Crystal; Space group; Method; Hydrostatic bulk modulus [GPa]
Sc₂InIrO₈; Cmmm; r²SCAN; 176
BaAgAuGeSe₄; C2; r²SCAN+rVV10; 32.9
LiSrBO₃; P2₁/c; r²SCAN; 56.6
Gd₂Bi₂O₇; Fd3̄m; r²SCAN; 142
La₃PdGe₃; Imm2; r²SCAN; 70.3
La5Si2As2; Cmce; r²SCAN+rVV10; 66.4
La₂NiRh₄Sb₃; P4̄m2; r²SCAN; 126
MgPt2RhO6; Cmmm; r²SCAN; 210
SBTi (SrBi₄Ti₄O₁₅); Cmc2₁; r²SCAN; 86.9